Q: What does hybrid DFT (HSE06) give for TiNb₂Al₂ (space group P4/mbm, No. 127)?
A: The lowest Γ-point phonon frequency excluding acoustic modes (imaginary reported as negative) is 132.0 1/cm.

Task: estimate the r²SCAN+rVV10 result for BaSrRh2Si2 (space group P4mm).
Answer: Ba 5d projected DOS at the Fermi level (states/eV per Ba atom) 0.73, Sr 4d projected DOS at the Fermi level (states/eV per Sr atom) 0.58, Rh 4d projected DOS at the Fermi level (states/eV per Rh atom) 0.22 and Si 3p projected DOS at the Fermi level (states/eV per Si atom) 0.25

Q: What does MS2 give for fcc elemental iron (remark: doubtful: the cell isn't fully relaxed)?
A: The N(E) within ~0.2 eV of E_F is 1.993 states/eV per atom, the ⟨v_F⟩ is 2.448 10⁵ m/s, the spin polarization near the Fermi level is 0.40 % and the largest on-site spin moment is 2.055 μ_B.
As measured, Fe (Fm-3m) has an ordered moment of 0.7 μB (γ (fcc), for Fe, approximate, metastable γ-Fe at low temperature).

Q: What does DFT (LDA) give for ZrPdHg₂ (space group P4/mmm, No. 123)?
A: The N(E) within ~0.4 eV of E_F is 0.868 states/eV per atom.

Q: What does r²SCAN+U give for Mn₂Mo₃O₈ (space group P6₃mc, No. 186)?
A: The Mo–O nearest-neighbor distance is 1.96 Å and the Mn–O nearest-neighbor distance is 2.03 Å.

Task: estimate the AMSET without the carriers' screening of phonons (r²SCAN's bands fitted to HSE06's, with spin-orbit coupling) result for CdZnSb3As (space group P21/c).
Answer: μ_e (AMSET, 600 K) 257 cm2/V·s, n-type PF_max at 600 K calculated with AMSET 24.1 μW/(cm K²), AMSET-predicted Seebeck coefficient α at 600 K for 10¹⁹ cm⁻³ electron doping -273 μV/K, zT_max (n-type, 600 K, assumed κ_lat) 0.94, AMSET-calculated n-type mobility at 600 K along the axis with the second-highest mobility 175 cm2/V·s and inverse electron lifetime due to polar phonons in the impurity-free crystal at 600 K 22.3 per ps

Q: What does DFT (r2SCAN) give for Cu₂MgO₄ (space group I4₁/amd, No. 141)?
A: The formation enthalpy is -1.25 eV/atom.

Q: What does r²SCAN+U give for CsUO₃ (space group Pm3̄m, No. 221)?
A: The U–O nearest-neighbor distance is 2.20 Å and the Cs–O nearest-neighbor distance is 3.10 Å.